Computed values

AsCa2Cu2Sb (space group P-6m2) ((10-10) plane strained biaxially by +1.2%) was studied in MS-PBEl, where its volume equals 22.5 Å³/atom. Co2Ge3PtTi3 (space group R32) was studied in DFT-PBEsol, where its volume equals 13.8 Å³/atom. S5SeSn3 (space group P31m) ((0001) plane strained biaxially by -0.75%) was studied in r2SCAN+D3(BJ), where its volume equals 23.4 Å³/atom. Within DFT (r2SCAN), Nb4VW3 (space group Pmmm) is found to have a volume of 16.7 Å³/atom.